Computed values

[HSE06 hybrid DFT] lanthanum tungsten oxide La3WO7 in Cmcm: net magnetic moment = 1.00 μB/formula unit
[HSE06 hybrid DFT] bismuth ruthenium oxide BiRuO4 in P-1: net magnetic moment = 0.00 μB/formula unit
[DFT (PBEsol)] BaVNiP2 in I-4m2: net magnetic moment = 0.95 μB/formula unit
[r2SCAN+U] potassium cerium copper chloride KCeCu2Cl8 in P-1: net magnetic moment = 0.00 μB/formula unit
[DFT-LDA] Fe-Pt compound FePt2 in I4/mmm: net magnetic moment = 3.50 μB/formula unit
[HSE06 hybrid DFT] barium lead fluoride BaPbF4 in P4/mmm: net magnetic moment = 0.00 μB/formula unit
[HSE06 hybrid DFT] indium gallium selenide In3GaSe3 in Pnnm: net magnetic moment = 0.00 μB/formula unit
[PBE+U] La2MnFeO6 in P21/c: net magnetic moment = 0.00 μB/formula unit
[r2SCAN meta-GGA] Zr-Zn compound Zr4Zn3 in I4/mmm: net magnetic moment = 0.57 μB/formula unit
[r2SCAN+rVV10] lithium bismuth telluride Li3BiTe in I4/mmm: net magnetic moment = 0.00 μB/formula unit
[r2SCAN meta-GGA] scandium iron boride ScFe2B2 in I4/mmm (remark: the magnetic order is undecided): net magnetic moment = 3.43 μB/formula unit
[optB86b-vdW] ClHO3Si2 in P1: net magnetic moment = 0.00 μB/formula unit